First-principles data

1. D022 TaPd3 [I4/mmm]: B3LYP unit cell volume 126.4 Å³, number of formula units Z 2
2. PbSn3Se2S2 [Cmmm, no. 65]: HISS+SOC unit cell volume (16 atoms) 418.5 Å³, volume per atom 26.16 Å³
3. NaCl-type YbAs: vdW-DF3-opt2 unit cell volume (8 atoms) 190.0 Å³
4. Ga3SbAs2 [Imm2]: DFT-PBEsol unit cell volume 294.2 Å³, number of formula units Z 2
5. Tm4SeS5 [P1]: DFT (r2SCAN) unit cell volume 255.5 Å³, number of formula units Z 1
6. Cs2YAgF6 [Fm-3m, no. 225]: DFT (r2SCAN) unit cell volume (Z = 4) 784.3 Å³, volume per atom 19.61 Å³
7. BaSr3SeTe3 [Amm2, no. 38]: PET-OMAD-S (machine-learned potential) unit cell volume 573.3 Å³, number of formula units Z 2, volume per atom 35.83 Å³
8. HfTiSi2O8 [P2, no. 3]: DFT (r2SCAN) unit cell volume 125.5 Å³, number of formula units Z 1, volume per atom 10.46 Å³
9. ZrTiNi2Ge4 [P4mm, no. 99]: hybrid DFT (HSE06) unit cell volume 121.7 Å³, number of atoms in the cell 8, volume per atom 15.21 Å³
10. ScBN2 [P4/mmm, no. 123]: DFT-PBE unit cell volume (Z = 1) 37.64 Å³
11. Ga2In2Se3Te3 [P2/m, no. 10]: DFT (LDA) (remark: doubtful: it relaxed to a cell whose proportions differ from the given one's by over 8%) unit cell volume (10 atoms) 248.0 Å³, volume per atom 24.80 Å³
12. A15 Nb3Al [Pm-3n]: hybrid DFT (HSE06) unit cell volume 138.0 Å³, number of atoms in the cell 8, volume per atom 17.25 Å³
13. Ca2LaF7 [I4/mmm, no. 139]: hybrid DFT (HSE06) unit cell volume 261.2 Å³, number of atoms in the cell 20, volume per atom 13.06 Å³
14. Bi2CoGaO6 [Cm, no. 8]: r2SCAN+U unit cell volume 263.4 Å³, number of formula units Z 2
15. Cs3Au2Br [P4/mmm, no. 123]: DFT (r2SCAN) unit cell volume (6 atoms) 237.8 Å³
16. MgZnTe2 [Pm, no. 6]: PET-OMat-S (machine-learned potential) unit cell volume 128.2 Å³, number of formula units Z 1
17. YAuGe [P63mc, no. 186]: DFT (r2SCAN) unit cell volume (6 atoms) 125.6 Å³, volume per atom 20.93 Å³
18. TaAu [Cmme, no. 67]: DFT (r2SCAN) unit cell volume (Z = 4) 140.8 Å³
19. Mo2SSe3 [P3m1, no. 156]: PBE+D3(BJ) unit cell volume 114.2 Å³, number of atoms in the cell 6
20. HfTa2CrC4 [C2/m]: MACE-MPA-0 (machine-learned potential) unit cell volume (Z = 2) 173.9 Å³
21. SiPb [I-4m2, no. 119]: PET-OMat-S (machine-learned potential) unit cell volume 98.12 Å³, number of atoms in the cell 4
22. RuCoAl2 [Fm-3m, no. 225]: DFT (LDA) unit cell volume 192.1 Å³, number of formula units Z 4
23. Fe2TcIn [I4/mmm]: DFT (r2SCAN) unit cell volume (16 atoms) 240.3 Å³
24. BaSrTi2O6 [Cm]: rigid-ion Morse (force field) (remark: doubtful) unit cell volume (20 atoms) 249.0 Å³
25. La2Al2Se [R-3m, no. 166]: DFT-PBEsol unit cell volume (hexagonal axes) 387.0 Å³, number of atoms in the cell 15
26. KNbO3 [Pm-3m, no. 221]: MACE-MPA-0+D3(BJ) (machine-learned potential) unit cell volume (Z = 1) 65.60 Å³, volume per atom 13.12 Å³
27. LiBe2B4 [Immm]: DFT (r2SCAN) unit cell volume (14 atoms) 109.5 Å³
28. LiVP2O7 [C2, no. 5]: r2SCAN+U unit cell volume 233.0 Å³, number of atoms in the cell 22
29. GeSiS2Se2 [C2, no. 5]: DFT (r2SCAN) unit cell volume 304.1 Å³, number of atoms in the cell 12
30. Sr2Se3 [P-1, no. 2]: optB88-vdW unit cell volume 152.7 Å³, number of atoms in the cell 5
31. gittinsite (CaZrSi2O7): rigid-ion Morse (force field) unit cell volume (Z = 2) 277.1 Å³
32. SrMg2 Laves phase: DFT-PBE unit cell volume (12 atoms) 376.1 Å³, volume per atom 31.34 Å³